Y4Rh2Ir (space group R-3m, #166) by DFT-r2SCAN -> wavelength of the dip in R(λ) 400 nm, dip reflectivity R_dip 37 %
Y2Cu4InGe3 (space group P-4m2, #115) by DFT-r2SCAN -> wavelength of the dip in R(λ) 740 nm, dip reflectivity R_dip 47 %
SrMgPdSn2 (space group P4/nmm) by DFT-r2SCAN -> wavelength of the dip in R(λ) 410 nm, dip reflectivity R_dip 38 %
Sr4CaMg5 (space group P4/mmm) by DFT-r2SCAN -> wavelength of the dip in R(λ) 690 nm, dip reflectivity R_dip 53 %